{"compound": "W3S2Se4", "space_group": "P3m1, No. 156", "method": "rev-vdW-DF2", "atomic volume [A^3/atom]": 20.3}
{"compound": "CaAgAs (10-10)/GeS (100) junction", "method": "r²SCAN+rVV10 with HSE06 band edges", "VBO (film − the substrate) [eV]": 1.14}
{"compound": "NbV2C", "space_group": "Cmcm", "method": "HISS+SOC", "calculated energy band gap [eV]": 0.00}
{"compound": "MgBa2C6O6N6", "space_group": "R-3, No. 148", "system": "missing oxygen atom (v_O)", "method": "r²SCAN with HSE06 band edges", "remark": "further charges may be stable", "zero-phonon line (ZPL) for electron capture at q = +1 [eV]": 3.41, "reorganization energy for electron capture by the q = +1 defect [eV]": 1.38, "mean energy of the phonons coupled to electron capture by a center of charge +1 [meV]": 115, "classical CC-diagram barrier to nonradiative electron trapping by a defect of charge +1 [eV]": 0.74, "PL band maximum ħω_max for radiative capture of a CBM electron in charge state +1 [eV]": 2.03, "300 K emission peak width (FWHM) for capture of a CBM electron by the +1 charge state [eV]": 0.95}
{"compound": "SnRb2As2", "space_group": "Ibam, No. 72", "method": "r²SCAN+rVV10 shifted to the HSE06 gap", "calculated absorption threshold measured from the band-gap energy [eV]": 0.38, "direct absorption onset at α = 10 μm⁻¹ [eV]": 2.29, "α_direct at λ = 589 nm [per μm]": 4.0, "photovoltaic efficiency limit of a 0.5 μm film from direct optical transitions [%]": 18.2}
{"compound": "V3Zr2NaO12", "space_group": "R-3c, No. 167", "method": "r2SCAN", "first-neighbor distance r(V–O) [Å]": 1.70, "first-neighbor distance r(Zr–O) [Å]": 2.07, "first-neighbor distance r(Na–O) [Å]": 2.52}
{"compound": "SnMn2Cl6", "space_group": "P-31m, No. 162", "method": "r²SCAN+U+rVV10", "in-plane (ab) hole effective mass [m0]": 1.8, "m_h* along c [m0]": 1.0}
{"compound": "In2Sr2O5", "space_group": "Pnma, No. 62", "method": "r2SCAN", "crystallographic density D_x [g/cm3]": 5.73, "decomposition energy ΔE_d (compound minus competing phases) [meV/atom]": 46, "cohesive energy [eV atom⁻¹]": 4.87}
{"compound": "BiAgBa3O6", "space_group": "R-3c, No. 167", "method": "r2SCAN", "average Bader volume per Ag atom [Å3]": 20.9, "average Bader volume per Ba atom [Å3]": 24.0, "average Bader volume per Bi atom [Å3]": 12.2, "average Bader volume per O atom [Å3]": 14.6}
{"compound": "CsLiPbS2", "space_group": "C2/m", "method": "HSE06", "calculated minimum vertical gap between the valence and conduction bands [eV]": 2.65, "calculated band gap in the presence of spin-orbit coupling [eV]": 2.42, "calculated smallest same-k valence-to-conduction gap with SOC [eV]": 2.45}
{"compound": "CoCdBr4", "space_group": "C222_1, No. 20", "method": "r²SCAN+U+rVV10", "net magnetization [Bohr magnetons per atom]": 0.00}
{"compound": "SnPb6STe6", "space_group": "R3m, No. 160", "method": "HSE06", "calculated min. direct gap [eV]": 0.884}
{"compound": "Y6C2O3N", "space_group": "C2/m, No. 12", "method": "r2SCAN", "zz component of the C electric-field-gradient tensor in its principal axis system [×10²¹ V/m²]": 0.36, "EFG asymmetry (C)": 0.01, "zz component of the N electric-field-gradient tensor in its principal axis system [×10²¹ V/m²]": 0.98, "EFG asymmetry (N)": 0.02, "unsigned quadrupole coupling constant (QCC) of N [MHz]": 0.486, "highest ν_NQR(N) [MHz]": 0.367}
{"compound": "AlCsSe2(001)", "space_group": "C2/c, No. 15", "method": "r2SCAN", "surface ionization potential (IP) [eV]": 4.89}
{"compound": "scheelite-type ZrGeO4(101)", "system": "O-terminated, with Ge, O and O beneath", "method": "r2SCAN", "surface relaxation Δz of the outer O atoms (relative to the slab center, outward positive) [Å]": 0.04}
{"compound": "rhombohedral Bi2Te3", "space_group": "R-3m", "method": "r2SCAN", "crystallographic density D_x [g/cm3]": 7.29, "decomposition energy ΔE_d (compound minus competing phases) [meV/atom]": -64, "cohesive energy [eV atom⁻¹]": 2.54, "measured": "density = 7.73 g/cm³ (298 K), cohesive energy = 2.34 eV per atom (heats of formation)"}